[r2SCAN meta-GGA] MgZnTi2O6 (space group P-1, #2): calculated direct gap Eg^dir = 3.58 eV
[r2SCAN+rVV10] Li2AgP (space group C2/c): enthalpy of formation = -0.5 eV/atom
[r2SCAN+U] LiMnCrO3 (space group C2): net magnetization = 0.5 Bohr magnetons per atom
[r2SCAN+U] BeCoF4 (space group Cmcm): density = 3.62 g/cm³, energy relative to competing phases = 34 meV atom⁻¹